Calculated properties

Formula	Symmetry	Method	Result
Li-Ga compound Li₁₃Ga₅	No. 38	DFT-PBE	volume of the conventional unit cell (36 atoms) 573.8 Å³
M'-YTaO4	P2/c	DFT-PBE	volume of the unit cell 151.0 Å³; number of formula units Z 2; volume per atom 12.58 Å³
elemental cadmium	No. 166	r2SCAN+rVV10	unit cell volume (hexagonal axes, 3 atoms) 64.44 Å³
CaAg2Sn2	Fmmm	DFT (r2SCAN)	unit-cell volume (Z = 4) 489.8 Å³
PbSrSn2O6	P4/mmm	MACE-MPA-0 (machine-learned potential)	unit cell volume (Z = 1) 138.9 Å³
Hg₄ZnSe₂Te₃	No. 44	PET-MAD-S 1.6 (machine-learned potential)	cell volume V 632.1 Å³; number of formula units Z 2; volume per atom 31.61 Å³
AgS2	P21/c	r2SCAN+rVV10	unit cell volume (12 atoms) 246.6 Å³
Ba-Sr-Pt compound Ba₂Sr₃Pt	No. 12	HISS	unit cell volume 623.7 Å³; number of atoms in the cell 12; volume per atom 51.97 Å³
Ag-Cu-Sn compound AgCu₂Sn	No. 38	SOGGA	unit cell volume 243.0 Å³; number of atoms in the cell 16
lead(II) titanate	No. 11	DFT-PBEsol	cell volume V 151.7 Å³; number of formula units Z 2
Zr-Rh-Pd-Ag compound ZrRhPdAg	No. 47	SCAN	conventional cell volume 64.35 Å³; number of formula units Z 1
Fe-Co-Pd compound Fe₅Co₃Pd₂	No. 123	PET-OMat-S (machine-learned potential)	volume of the unit cell (Z = 1) 124.4 Å³